Computed values

Task: estimate the r2SCAN result for Al4 La6 Pt13 in Im-3m.
Answer: λ at the reflectance dip 470 nm and reflectance at the dip 40 %

Q: What does r2SCAN give for Cu7 Li3 in C2/m (on the lattice of Au3Cu7)?
A: The mean density of states in a window of roughly ±0.2 eV centred on EF is 0.313 states/eV per atom.

Task: estimate the r2SCAN result for O13 Pb4 Sb2 Zr2 in Imm2.
Answer: NN Sb–O separation 1.97 Å, NN Zr–O separation 2.05 Å and NN Pb–O separation 2.30 Å

Task: estimate the r2SCAN+rVV10 result for a film of trigonal SrMg2As2(0001) on tetragonal tellurium dioxide (110).
Answer: interfacial work of separation 0.90 J/m², minimum interfacial distance 1.93 Å and interface dipole Δ 0.02 eV

Task: estimate the r2SCAN result for disodium ditungstate in Pnma.
Answer: net magnetic moment μ 0.0 Bohr magnetons per atom

Q: What does r2SCAN+rVV10 give for Na3Ag3CdBr8 in R-3m?
A: The electron effective mass for density of states calculations is 0.31 m_0, the conduction band effective density of states Nc at 300 K is 4.3e+18 per cm³, the CB1–CB2 separation is 0.77 eV, the mh* is 3.2 m_0, the hole density-of-states effective mass is 8.7 m_0 and the effective valence band density of states (300 K) is 6.5e+20 per cm³.

Task: estimate the r2SCAN+U result for copper(II) niobate in Pbcn.
Answer: conduction band edge spin splitting 0.00 eV

Task: estimate the r2SCAN result for Y3Au4Ge4 in Immm.
Answer: N(EF) 0.20 per eV per atom

Task: estimate the r2SCAN+rVV10 result for Mn1 P2 Rb2 S6 in P21/c.
Answer: net magnetic moment μ 0.0 Bohr magnetons per atom

Task: estimate the r2SCAN result for F10 Hg1 Pb4 in R-3m.
Answer: Bader volume averaged over Pb sites 20.8 Å^3, Bader volume averaged over Hg sites 18.1 Å^3 and Bader volume averaged over F sites 14.6 Å^3

Task: estimate the r2SCAN result for Ba3 Nb4 O15 Ti1 in Pc.
Answer: me* 1.40 m_0

Q: What does r2SCAN give for Cr1 Hf1 N1 in P4/nmm?
A: The abs(m_spin) on Cr (SOC) is 1.88 μ_B.

Task: estimate the RPA@r2SCAN result for Mo1 Nb1 Ni1 Ta1 in F-43m.
Answer: E_f 0.0 eV/atom

Q: What does MACE-MPA-0 (machine-learned potential) give for Sc6HfZrO12 in Pm?
A: The E_f is -3.5 eV/atom.

Q: What does r2SCAN give for Bi1 Pd5 Te1 in P4/mmm?
A: The electric field gradient Vzz at Bi is -4.86 ×10²¹ V/m², the electric field gradient asymmetry η at the bismuth nucleus is 0.00, the Bi NQCC (absolute value) is 49.6 MHz, the highest pure quadrupole resonance frequency of bismuth is 8.26 MHz, the electric field gradient Vzz at Te is 13.3 ×10²¹ V/m² and the electric field gradient asymmetry η at the tellurium nucleus is 0.00.

Task: estimate the r2SCAN result for Al1 Cr4 Mn1 S8 in F-43m.
Answer: NN Al–S separation 2.30 Å, NN Mn–S separation 2.35 Å and NN Cr–S separation 2.38 Å

Task: estimate the r2SCAN result for cryolite-type sodium hexafluorogallate.
Answer: position of the strongest infrared absorption band 480 cm^-1, integrated molar absorption coefficient of the strongest IR band 221 km/mol, total integrated IR intensity 1742 km/mol and highest polar LO phonon frequency 565 cm^-1

Q: What does r2SCAN give for a N1 Zr2(21-31) slab in P-31m?
A: The surface energy per unit area is 1.9 J/m².

Task: estimate the r2SCAN result for FrAgCu2TeSe in Cm (1 + 1 superlattice).
Answer: crystal density 5.310 g/cc, average nearest-neighbor distance 2.594 Å, unit-cell parameter a 9.979 Å, unit cell dimension b 5.331 Å, c 7.814 Å and conventional unit-cell parameter β 91.06 deg

Task: estimate the r2SCAN result for B2 Nb2 Ni1 in Cmmm.
Answer: E_f -0.6 eV/atom

Q: What does r2SCAN shifted to the HSE06 gap give for Pd1 S1 Si1 in Pca21?
A: The refractive index along the a axis at 589 nm is 4.77, the refractive index n along [010] at λ = 589 nm is 5.49 and the nc(589 nm) is 5.10.

Task: estimate the r2SCAN result for Zr5NiSb3 in P63/mcm.
Answer: phonon free energy Fph(50 K) 27 meV atom⁻¹, phonon free energy Fph(100 K) 24 meV atom⁻¹, phonon free energy Fph(200 K) 4 meV atom⁻¹, phonon free energy Fph(298 K) -28 meV atom⁻¹, phonon free energy Fph(600 K) -167 meV atom⁻¹ and phonon free energy Fph(1000 K) -411 meV atom⁻¹

Task: estimate the r2SCAN+rVV10 result for Bi3 La6 Sb1 Te2 in C2/m.
Answer: elastic stiffness C11 132 GPa, elastic stiffness C12 16.5 GPa, elastic stiffness C13 20.7 GPa, elastic stiffness C22 96.9 GPa, elastic stiffness C23 56.9 GPa and elastic stiffness C33 91.0 GPa

Q: What does the bands' velocities (r2SCAN, with PBEsol's spin-orbit correction) give for In2 K1 Sb2 in R-3m (spin-orbit: if heavy)?
A: The r2SCAN plasma energy including any spin-orbit correction is 1.95 eV.

Task: estimate the r2SCAN+rVV10 result for Br9 Cs3 Mg1 Tl2 in P-3m1.
Answer: occupied Br 4p band center relative to the Fermi level -2.59 eV

Q: What does HSE06 give for Ra2SO in Imm2?
A: The direction-averaged hole mass mh (harmonic mean) is 0.975 m_0 and the mixing energy relative to RaO and RaS in the P63/mmc structure is 92.20 meV atom⁻¹.

Q: What does r2SCAN give for MgAl2S4 in R-3m?
A: The modulus of rigidity is 19 GPa and the Young's modulus E is 47 GPa.

Task: estimate the r2SCAN result for La2 Mg2 Y1 in Cmmm.
Answer: lightness (L*) 84, redness (a*) -1, b* 2 and C* (CIELAB color) 2

Q: What does r2SCAN+rVV10 with HSE06 band edges give for Fm-3m PbSe(111) on P63/mmc WS2(0001)?
A: The barrier height for holes going from PbSe to WS2 is 1.02 eV.

Task: estimate the r2SCAN+U+rVV10 result for Br2 Co1 O3 Sb2 in P-1.
Answer: cell volume per atom 20 Å3/atom

Task: estimate the r2SCAN+rVV10 result for a film of cubic Laves phase PrMg2(111) on orthorhombic Ru4Si3(001).
Answer: interfacial work of separation 3.18 J/m², minimum interfacial distance 2.58 Å and work function of PrMg2 minus that of Ru4Si3 -1.32 eV

Task: estimate the r2SCAN+rVV10 shifted to the HSE06 gap result for Tl3BiO3 in P21/m.
Answer: calculated excess of the optical onset over the energy gap 0.12 eV, lowest photon energy with direct absorption coefficient α_dir ≥ 10 μm⁻¹ 2.22 eV, α_direct at λ = 589 nm 7.6 per μm and maximum theoretical PV efficiency for a 0.5-micrometer-thick absorber (direct absorption only) 25.9 %